Computed values

Ca3Cd3CoO8 (R-3m, rhombohedral) | r2SCAN+U | magnetic moment per formula unit 0.00 μB
CaMgSi2O6 (P1, triclinic) | r²SCAN | net magnetic moment 0.00 μB per formula unit
U2PN5 (Cmc21) | r²SCAN | net moment 2.0 μB/formula unit
BeSiSe3 (I-42d) | r2SCAN+rVV10 | total spin moment 0.00 μB/formula unit
LiCuI2 (I-42d, tetragonal) | HSE06+D3 | magnetic moment per formula unit 0.00 μB
Sc6Sn2N (Fm-3m, cubic) | r²SCAN | net moment per formula unit 4.43 μB
Ag2FeMn3O8 (Pmc21) | r²SCAN (remark: another spin order may be lower) | net moment 15.01 μB/formula unit
Gd2CBr (P6_3/mmc, hexagonal) | r2SCAN+rVV10 | total magnetic moment 14.74 μB/formula unit
Y6FeSb2 (P-62m) | r²SCAN | total spin moment 0.54 μB/formula unit
TaMo2MnC2 (Pc, monoclinic) | r²SCAN | net moment per formula unit 2.63 μB
PdI3Cl (Cc, monoclinic) | r2SCAN+rVV10 | total spin moment 0.00 μB/formula unit
Co2B (I4/mcm, tetragonal) | r²SCAN | magnetic moment 2.62 μB per formula unit
C10H18Cl4N4O2W (C2/c, monoclinic) | r2SCAN+rVV10 | net moment 0.00 μB/formula unit
Li2MgBr4 (Cmmm) | r2SCAN+rVV10 | total magnetic moment per formula unit 0.00 μB
Bi2Ti2O7 (P41212) | r²SCAN | total spin moment 0.00 μB/formula unit
Ni5Cu2Sb (I4/mmm, tetragonal) | r2SCAN+rVV10 | total spin moment 0.00 μB per formula unit